PbSi2 (space group #10)
functional: PET-MAD-S 1.6 (machine-learned potential)
unit cell volume (Z = 4): 314.6 Å³
volume per atom: 26.22 Å³

strontium gallium tantalate (space group #87)
functional: r2SCAN
unit cell volume: 245.2 Å³
number of formula units Z: 2

GeZr5 (space group #189)
functional: r2SCAN
unit cell volume (6 atoms): 130.2 Å³
volume per atom: 21.70 Å³

FeNi (space group #221)
functional: rev-vdW-DF2
unit cell volume (Z = 1): 22.55 Å³